CuInGeSe4 (space group No. 82), Ge_In, in the growth environment that most promotes this defect
functional: r2SCAN+rVV10 with HSE06 band edges
charge-state +1 formation energy (E_F at the VB maximum): -0.30 eV
charge-state 0 formation energy (E_F at the VB maximum): 0.91 eV
charge-state -1 formation energy (E_F at the VB maximum): 2.31 eV